First-principles data

At the r²SCAN level, Ba2MnO4(001) (space group Pnma, orthorhombic) (remark: on (001), next to Ba and O) shows a kinetic barrier to dissociative adsorption of H2 gas with the r2SCAN meta-GGA of 0.97 eV and a TS energy for H2 bond scission calculated with the r2SCAN meta-GGA of 0.97 eV.